Simulation summary

When NiPd$_{2}$ [P$\bar{3}$m1, No. 164] (double counting: fixed, bands: pbesol, kelvin: 600) is calculated with PBEsol+DMFT at 600 K with a fixed double counting, the relative DMFT spectral weight of the magnetic ions at the poorer gap edge (taken as 0 for no gap or a gap set by a wide band) is 0.00 %.
When Ca$_{2}$NiZn$_{2}$P$_{3}$ [P6$_{3}$/mmc, No. 194] is calculated with PBEsol+DMFT at 600 K with a fixed double counting, the relative DMFT spectral weight of the magnetic ions at the poorer gap edge (taken as 0 for no gap or a gap set by a wide band) is 0.00 %.
We ran r²SCAN+DMFT at 600 K with a fixed double counting on VGe [P2$_{1}$3, No. 198] and found that its relative DMFT spectral weight of the magnetic ions at the poorer gap edge (taken as 0 for no gap or a gap set by a wide band) is 0.00 %.
We ran r²SCAN+DMFT at 600 K on iron aluminate spinel (double counting: following, kelvin: 600) and found that its relative DMFT spectral weight of the magnetic ions at the poorer gap edge (taken as 0 for no gap or a gap set by a wide band) is 91 %.
When antiperovskite Ti$_{3}$AlN is calculated with r²SCAN+DMFT at 600 K with a fixed double counting, the relative DMFT spectral weight of the magnetic ions at the poorer gap edge (taken as 0 for no gap or a gap set by a wide band) is 0.00 %.
We ran r²SCAN+DMFT at 600 K with a fixed double counting on DyFe6GaGe5 [P-6m2] (remark: 4f levels left out) and found that its relative DMFT spectral weight of the magnetic ions at the poorer gap edge (taken as 0 for no gap or a gap set by a wide band) is 0.00 %.
When WReCo$_{2}$ [Amm2, No. 38] (double counting: fixed, bands: pbesol, kelvin: 600) is calculated with PBEsol+DMFT at 600 K with a fixed double counting, the relative DMFT spectral weight of the magnetic ions at the poorer gap edge (taken as 0 for no gap or a gap set by a wide band) is 0.00 %.
When FePd$_{2}$Pt [P4/mmm, No. 123] (double counting: fixed, bands: r2scan, kelvin: 600) is calculated with r²SCAN+DMFT at 600 K with a fixed double counting, the relative DMFT spectral weight of the magnetic ions at the poorer gap edge (taken as 0 for no gap or a gap set by a wide band) is 0.00 % and the DMFT average long-lived local moment per Fe atom is 2.95 μ_B.
We ran r²SCAN+DMFT at 600 K with a fixed double counting on CoZn [R-3m] and found that its relative DMFT spectral weight of the magnetic ions at the poorer gap edge (taken as 0 for no gap or a gap set by a wide band) is 0.00 %.
We ran r²SCAN+DMFT at 600 K with a fixed double counting on WTc$_{2}$Si [Fm$\bar{3}$m, No. 225] and found that its relative DMFT spectral weight of the magnetic ions at the poorer gap edge (taken as 0 for no gap or a gap set by a wide band) is 0.00 %.
When ZrRh3Ge2 [P63/mmc] is calculated with PBEsol+DMFT at 600 K with a fixed double counting, the relative DMFT spectral weight of the magnetic ions at the poorer gap edge (taken as 0 for no gap or a gap set by a wide band) is 0.00 %.
We ran r²SCAN+DMFT at 600 K on orthorhombic perovskite calcium ruthenium trioxide and found that its relative DMFT spectral weight of the magnetic ions at the poorer gap edge (taken as 0 for no gap or a gap set by a wide band) is 0.00 %.
When Mn$_{12}$Ge$_{5}$ [R32, No. 155] is calculated with r²SCAN+DMFT at 600 K with a fixed double counting, the relative DMFT spectral weight of the magnetic ions at the poorer gap edge (taken as 0 for no gap or a gap set by a wide band) is 0.00 % and the DMFT average long-lived local moment per Mn atom is 2.97 μ_B.
When TaMnIr2 [P4/mmm] is calculated with r²SCAN+DMFT at 600 K with a fixed double counting, the relative DMFT spectral weight of the magnetic ions at the poorer gap edge (taken as 0 for no gap or a gap set by a wide band) is 0.00 %.
We ran PBEsol+DMFT at 600 K on inverse spinel nickel ferrite [Imma, No. 74] and found that its relative DMFT spectral weight of the magnetic ions at the poorer gap edge (taken as 0 for no gap or a gap set by a wide band) is 35 %.
When Li3MgNiZn3P4 [P-43m] (u: 5.0, double counting: fixed, kelvin: 600) is calculated with PBEsol+DMFT at 600 K with U = 5 eV and a fixed double counting, the relative DMFT spectral weight of the magnetic ions at the poorer gap edge (taken as 0 for no gap or a gap set by a wide band) is 0.00 %.
We ran PBEsol+DMFT at 600 K with a fixed double counting on Ti$_{2}$Mn$_{2}$FeSn [P$\bar{3}$m1, No. 164] (double counting: fixed, bands: pbesol, kelvin: 600) and found that its relative DMFT spectral weight of the magnetic ions at the poorer gap edge (taken as 0 for no gap or a gap set by a wide band) is 0.00 %.
When Sc$_{2}$Nb$_{3}$Mn$_{9}$Al [Imma, No. 74] (double counting: fixed, bands: r2scan, kelvin: 600) is calculated with r²SCAN+DMFT at 600 K with a fixed double counting, the relative DMFT spectral weight of the magnetic ions at the poorer gap edge (taken as 0 for no gap or a gap set by a wide band) is 0.00 %.
We ran PBEsol+DMFT at 600 K with a fixed double counting on La$_{2}$TiN$_{3}$ [C2/c, No. 15] (double counting: fixed, bands: pbesol, kelvin: 600) and found that its relative DMFT spectral weight of the magnetic ions at the poorer gap edge (taken as 0 for no gap or a gap set by a wide band) is 0.00 %.
When TiNb3Se6 [P6322] (double counting: fixed, bands: r2scan, kelvin: 600) is calculated with r²SCAN+DMFT at 600 K with a fixed double counting, the relative DMFT spectral weight of the magnetic ions at the poorer gap edge (taken as 0 for no gap or a gap set by a wide band) is 0.00 %.
When Ti3Se4 [P63/m] (u: 5.1, j: 0.64, double counting: fixed, bands: r2scan, kelvin: 600) is calculated with r²SCAN+DMFT at 600 K with U = 5.1 eV, J = 0.64 eV and a fixed double counting, the relative DMFT spectral weight of the magnetic ions at the poorer gap edge (taken as 0 for no gap or a gap set by a wide band) is 0.00 %.
When Sc$_{2}$TiMnRh$_{2}$ [P$\bar{3}$m1, No. 164] (double counting: fixed, bands: r2scan, kelvin: 600) is calculated with r²SCAN+DMFT at 600 K with a fixed double counting, the relative DMFT spectral weight of the magnetic ions at the poorer gap edge (taken as 0 for no gap or a gap set by a wide band) is 0.00 %.